time-dependent r2SCAN run on Ir2MgBa3O9 (P63/mmc, hexagonal) finished: main peak of electron energy loss by TDDFT = 27.6 eV
time-dependent r2SCAN run on FeAg2GeS4 (Pmn21, orthorhombic) finished: main peak of electron energy loss by TDDFT = 18.8 eV